| Crystal | Symmetry | Method | ΔEf [eV per atom] |
|---|---|---|---|
| rhombohedral thallium copper indium chloride TlCu2InCl6 | R-3 | vdW-DF-cx | -0.94 |
| tetragonal Ta-W compound TaW3 | P4/mmm | r2SCAN meta-GGA | -0.09 |
| MgBe2Zn2S5 | R3m | PET-OMAD-S (machine-learned potential) | -0.99 |
| tetragonal strontium cobalt silicide SrCoSi | P4/nmm | DFT (PBEsol) | -0.52 |